{"formula": "Ca2RhIn", "sg": "Cm", "xc": "r2SCAN+rVV10", "remark": "metallic, and in good metals electrons carry most of the heat", "bulk over shear modulus": 2.41, "longitudinal sound speed [km/s]": 3.01, "transverse sound speed [km/s]": 1.55, "mean sound speed [km/s]": 1.74, "Debye temperature [K]": 174, "minimum lattice thermal conductivity [W/(m K)]": 0.38}
{"formula": "CuC4N2H4Cl2", "sg": "C2/m", "xc": "r2SCAN+rVV10", "rms displacement at 298 K (N, a) [Å]": 0.133, "rms displacement at 298 K (N, b) [Å]": 0.086, "rms displacement at 298 K (N, c) [Å]": 0.145, "rms displacement at 298 K (H, a) [Å]": 0.162, "rms displacement at 298 K (H, b) [Å]": 0.157, "rms displacement at 298 K (H, c) [Å]": 0.256}
{"formula": "Al1 B2 Li2", "sg": "Cmmm", "xc": "r2SCAN", "net magnetic moment [μB per atom]": 0.0}
{"formula": "Al1 Co4 In5 Ni2", "sg": "I4/mmm", "xc": "HISS", "calculated band gap [eV]": 0.0}
{"formula": "Ba2 O6 Pu1 Tc1", "sg": "Fm-3m", "xc": "r2SCAN+U", "formation energy [eV per atom]": -2.9}
{"formula": "Tl3BS3", "sg": "P21/m", "case": "Tl on S's site, site 2e at 0.33 0.25 0.57", "xc": "r2SCAN with HSE06 band edges", "remark": "further charges may be stable", "zero phonon line (hole capture at charge +1) [eV]": 0.89, "relaxation energy (hole capture at charge +1) [eV]": 0.43, "mean phonon energy (hole capture at charge +1) [meV]": 49, "classical barrier to nonradiative capture (hole capture at charge +1) [eV]": 0.12, "emission peak if radiative (hole capture at charge +1) [eV]": 0.46, "emission width at 300 K (hole capture at charge +1) [eV]": 0.40}
{"formula": "La1 P3 Si1", "sg": "P2₁/c", "xc": "r2SCAN", "energy above hull [meV/atom]": 5, "cohesive energy [eV/atom]": 4.62, "density [g/cm³]": 3.90}
{"formula": "Co1 Cu1 S2", "sg": "P2₁/m", "xc": "HSE06", "calculated band gap [eV]": 1.3}
{"formula": "Au5 Cu1", "sg": "Cmmm", "xc": "r2SCAN", "states at the Fermi level [per eV per atom]": 0.28}
{"formula": "BaCaC4N4S4", "sg": "C2", "xc": "SCAN", "remark": "doubtful: it includes the strain energy of another functional's geometry", "formation energy [eV per atom]": -0.6}
{"formula": "anti-ThCr2Si2-type Dy₂BiO₂", "xc": "r2SCAN", "unscreened plasma energy of free electrons [eV]": 4.83, "least unscreened plasma energy over polarisations [eV]": 0.27, "lowest plasmon [eV]": 2.33, "width of clear window above plasmon [eV]": 0.43, "sunlight absorbed by an opaque piece [%]": 45}
{"formula": "Pnma Cr3C(010) on P4mm BaTiO3(110)", "xc": "r2SCAN+rVV10", "remark": "this method failed a lab check: work of separation", "work of separation [J/m²]": 2.60}
{"formula": "Al4NP2As", "sg": "Cm", "case": "on the lattice of Ga4NP2As", "xc": "r2SCAN", "lowest optical phonon at the zone centre (negative if imaginary) [cm⁻¹]": 104.2}
{"formula": "calcium hafnate", "sg": "R-3c", "xc": "r2SCAN", "remark": "has imaginary modes; without LO-TO splitting", "highest zone-center phonon frequency [cm⁻¹]": 816}
{"formula": "Fr2 Mg2 Po3", "sg": "C2/m", "xc": "r2SCAN shifted to the HSE06 gap + SOC", "refractive index at 589 nm (perpendicular to the ab plane)": 2.66, "refractive index at 589 nm (along b)": 2.66, "refractive index at 589 nm (along a)": 2.73}
{"formula": "Co1 La1 Sc3", "sg": "Pm-3m", "xc": "r2SCAN", "plasma frequency [eV]": 2.75, "rms Fermi velocity [×10⁵ m/s]": 2.77, "resistivity times mean free path [×10⁻¹⁶ Ω m²]": 18.9}
{"formula": "Br2 Cl4 In2 Zr1", "sg": "C2/m", "xc": "r2SCAN+rVV10", "energy above hull [meV/atom]": 4, "cohesive energy [eV/atom]": 3.71, "density [g/cm³]": 3.99}
{"formula": "Cu1 Rh1 Yb1", "sg": "Imma", "xc": "r2SCAN", "formation energy [eV per atom]": -0.5}
{"formula": "Ag1 Ge2 La1 Zn1", "sg": "I-4m2", "xc": "r2SCAN", "formation energy [eV per atom]": -0.5}
{"formula": "Ca1 F2 Na2 O7 Si2 Zr1", "sg": "P2₁/c", "case": "silicon vacancy defect (Vac_Si), 4e Wyckoff site, (x, y, z) = (0.35, 0.62, 0.83)", "xc": "r2SCAN with HSE06 band edges", "remark": "further charges may be stable", "emission width at 300 K (electron capture at charge -3) [eV]": 0.81}
{"formula": "Ge4 Ir3 La2 Sc1", "sg": "P-4m2", "case": "iridium-193 Mössbauer spectra", "xc": "r2SCAN", "mean isomer shift against Ir metal [mm/s]": 0.36}
{"formula": "Al1 As1 Hf4 N2", "sg": "P-6m2", "xc": "r2SCAN", "states at the Fermi level [per eV per atom]": 0.30}
{"formula": "thallium tantalum selenide", "sg": "I-43m", "xc": "r2SCAN and r2SCAN+rVV10", "remark": "signs depend on the cell's orientation", "Pockels coefficient (r41) [pm/V]": -0.34}
{"formula": "AgGaSn", "sg": "Cm", "xc": "r2SCAN", "colour CIELAB (L*)": 91, "colour CIELAB (a*)": 0.00, "colour CIELAB (b*)": 0.00, "colour CIELAB (C*)": 0.00}
{"formula": "K2 S1 Se1 Tl2", "sg": "Pmc2₁", "case": "periodic 1/1 multilayer", "xc": "PBEsol", "volume [Å³ per atom]": 30}
{"formula": "amorphous Ge₀.₂₄Te₀.₅₇Se₀.₁₉", "xc": "r2SCAN with HSE06's shift", "remark": "a learned potential made the glass", "refractive index at 1550 nm": 3.806}
{"formula": "Cs3Li2PuBr9", "sg": "P-3m1", "xc": "r2SCAN+rVV10 shifted to the HSE06 gap", "refractive index at long wavelengths": 1.88, "electronic permittivity": 3.52, "refractive index at 589 nm": 1.97, "birefringence at long wavelengths": 0.049, "birefringence at 589 nm": 0.201, "onset of direct absorption at 1 per μm [eV]": 1.82}
{"formula": "zinkosite (zinc sulfate)", "xc": "SCAN0", "calculated widest gap near the Fermi level [eV]": 7.369, "calculated gap between filled and empty levels [eV]": 7.369}
{"formula": "Ca2 Ge1 P2", "sg": "P2₁/c", "xc": "r2SCAN shifted to the HSE06 gap", "refractive index at long wavelengths": 3.33, "electronic permittivity": 11.1, "refractive index at 589 nm": 3.72, "birefringence at long wavelengths": 0.185, "birefringence at 589 nm": 1.666, "onset of direct absorption at 1 per μm [eV]": 1.24}
{"formula": "ZrAuAl", "sg": "Pnma", "xc": "r2SCAN", "quadrupole coupling size (Al) [MHz]": 6.67, "highest NQR line (Al) [MHz]": 2.00}
{"formula": "P6/mmm HfB2(10-11) on Pm-3m KZnF3(100)", "xc": "r2SCAN+rVV10", "shortest distance across [Å]": 2.06, "interface dipole [eV]": 0.113}
{"formula": "Ag2 Ga1 Mg4 Zn2", "sg": "P-1", "xc": "r2SCAN", "nearest neighbours (Zn–Zn) [Å]": 2.50, "nearest neighbours (Zn–Ga) [Å]": 2.72, "nearest neighbours (Mg–Ga) [Å]": 2.75, "nearest neighbours (Mg–Ag) [Å]": 2.81}